Calculated properties

rocksalt InP by PET-OMAD-S (machine-learned potential) -> unit-cell volume 162.9 Å³, number of atoms in the cell 8
Ag$_{5}$Cd$_{4}$CuGa$_{2}$In$_{8}$Li$_{4}$S$_{24}$ in P-4 by r2SCAN -> unit-cell volume (48 atoms) 1123 Å³